{"formula": "In2CaF8", "sg": "C2/m, #12", "case": "electron carriers", "xc": "r²SCAN with spin–orbit coupling", "Seebeck coefficient at 300 K (doping 1e+18 per cm³) [μV/K]": -424, "Seebeck coefficient at 300 K (doping 1e+19 per cm³) [μV/K]": -232, "Seebeck coefficient at 300 K (doping 1e+20 per cm³) [μV/K]": -79}
{"formula": "Ag2Te4O11", "sg": "P-1", "case": "electrons", "xc": "HSE06 with spin–orbit coupling", "Seebeck coefficient at 300 K (doping 1e+18 per cm³) [μV/K]": -508, "Seebeck coefficient at 300 K (doping 1e+19 per cm³) [μV/K]": -315, "Seebeck coefficient at 300 K (doping 1e+20 per cm³) [μV/K]": -158, "Seebeck coefficient at 300 K (doping 1e+21 per cm³) [μV/K]": -62}